Computed values

Mo2Mn3Si (P63/mmc) by DFT (r2SCAN) => formation energy per atom -0.2 eV atom⁻¹
NaLiCa2Cl6 (R3) by r2SCAN+rVV10 => formation energy per atom -2.5 eV atom⁻¹
Mg4SnS5 (Immm) by hybrid DFT (HSE06) => formation energy per atom -1.3 eV atom⁻¹
Y2Ti4Co3N3 (C2/c) by DFT (r2SCAN) => formation energy per atom -1.0 eV atom⁻¹
MoVTe4 (P-6m2) by rVV10 => formation energy per atom -0.2 eV atom⁻¹
In5GaSe3S3 (Cm) by MACE-MPA-0+D3(BJ) (machine-learned potential) => formation energy per atom -0.6 eV atom⁻¹
CaMgSc4S8 (R3m) by DFT (r2SCAN) => formation energy per atom -2.1 eV atom⁻¹
Sr6Sb2PS (P21/c) by r2SCAN+rVV10 => formation energy per atom -1.4 eV atom⁻¹
monoclinic magnesium pyroborate by DFT (r2SCAN) => formation energy per atom -2.8 eV atom⁻¹
Cs3ReO4 (I-42m) by rev-vdW-DF2 => formation energy per atom -1.8 eV atom⁻¹
Li5SbO4 (C2/m) by MACE-MPA-0 (machine-learned potential) => formation energy per atom -1.8 eV atom⁻¹
NiPtZn6 (P4/nmm), 2 + 2 superlattice by optB88-vdW => formation energy per atom -0.4 eV atom⁻¹
V4WRh (C2/m) by DFT (r2SCAN) => formation energy per atom -0.3 eV atom⁻¹
NdHoZr2O7 (Imma) by DFT (r2SCAN) => formation energy per atom -3.8 eV atom⁻¹
Bi4Nb10TcTeO36 (P1) by DFT (r2SCAN) => formation energy per atom -2.4 eV atom⁻¹
Ag3Cu2 (I4/mmm) by DFT (LDA) (remark: doubtful: it includes the strain energy of another functional's geometry) => formation energy per atom 0.1 eV atom⁻¹